Simulation summary

Al1 Ba1 Ga2 Hg1 [No. 119] was studied in optPBE-vdW, where its unit cell volume equals 247.6 Å³ and its number of atoms in the cell equals 10.
Bi4 Ge1 Se8 Sn1 [No. 8] was studied in vdW-DF2, where its unit cell volume equals 905.7 Å³, its number of formula units Z equals 2 and its volume per atom equals 32.35 Å³.
Y3Cu2CmO8 [No. 99] was studied in DFT-r2SCAN, where its unit cell volume (14 atoms) equals 175.6 Å³ and its volume per atom equals 12.54 Å³.
lithium azide [No. 166] was studied in SevenNet-l3i5+D3(BJ) (machine-learned potential), where its unit cell volume (hexagonal axes, Z = 3) equals 130.6 Å³.
Ba2Al2O5 [Immm] was studied in DFT-PBEsol, where its unit cell volume (18 atoms) equals 397.9 Å³ and its volume per atom equals 22.10 Å³.
alpha-alane (aluminium hydride) was studied in MACE-MPA-0 (machine-learned potential), where its unit cell volume (hexagonal axes, 24 atoms) equals 214.6 Å³.
Within DFT-r2SCAN, Co1 Hf5 Sb2 [No. 140] is found to have a unit cell volume (Z = 4) of 654.1 Å³ and a volume per atom of 20.44 Å³.
Within vdW-DF2, Cu2 Sb1 Sn1 [No. 187] is found to have a unit cell volume of 91.68 Å³ and a number of formula units Z of 1.